Calculated properties

Y2Ir12P7 [P-3]
functional: r2SCAN
unscreened free-electron (Drude) plasma energy: 2.39 eV
minimum principal-axis bare plasma energy ħω_p,min: 2.01 eV
ħω of the lowest plasmon: 22.03 eV
solar-weighted absorptance of an optically thick sample: 51 %
fraction of daylight transmitted by a 10-nm-thick film: 25 %
width of the hyperbolic region: 0.00 eV

magnesium beryllium telluride (MgBe₂Te₃) [#9]
functional: r2SCAN+rVV10
46 component of the elastic stiffness tensor in Voigt notation: -7.8 GPa

ZnBeS2 [I-42d]
functional: r2SCAN
remark: without LO-TO splitting
ω_max(Γ): 557 cm⁻¹

InGaAsP [#160]
functional: r2SCAN+rVV10 and r2SCAN
electron polaron coupling constant α: 0.085
binding energy of the electron polaron: 3.1 meV
electron polaron effective mass: 0.064 m0
Fröhlich α (holes): 0.195
polaron binding energy for holes: 7.1 meV
m_pol (holes): 0.36 m0